Computed values

When trigonal AgHgRhF6 in P-31c, trigonal is calculated with DFT (r2SCAN), the electron effective mass is 0.71 electron masses.